We ran hybrid DFT (HSE06) on Co replacing Pd (6-fold site) in palladium thallium selenide (Pd2TlSe3) (space group P-3m1) (substituted fraction x = 1/12) (remark: doubtful) and found that its computed maximum bandgap in the neighbourhood of the Fermi energy is 0.507 eV and its computed highest occupied to lowest unoccupied eigenvalue gap is 0.000 eV.
When intermetallic Ca3MgIn (space group Cmcm) is calculated with DFT (r2SCAN), the modulus of rigidity is 18.6 GPa, the modulus of elasticity in tension is 45.5 GPa, the Poisson ratio (ν) is 0.22, the density is 2.70 g/cm3, the inverse volume compressibility is 27.5 GPa and the Ranganathan–Ostoja-Starzewski anisotropy index is 2.0.